Computed values

Formula; Space group; Case; Functional; Remark; Result; lab value
Mn15Si26; I-42d; -; DFT-PBEsol; -; "lattice parameter along the a axis 5.440 Å; c 64.439 Å"; a = 5.531 Å (298 K)
silver zinc phosphate; P2₁, No. 4; N-for-O substitution, crystallographic site 2a located at 0.23, 0.17, 0.68; r2SCAN with HSE06 band edges; further charges may be stable; "ZPL of the conduction-band-to-defect transition (initial charge state 0) 1.64 eV; dFC (electron capture, initial charge state 0) 0.97 eV; average phonon energy ⟨ħω⟩ for electron trapping at a defect of charge 0 77 meV; classical barrier for nonradiative electron capture in the 0 charge state 0.12 eV"; -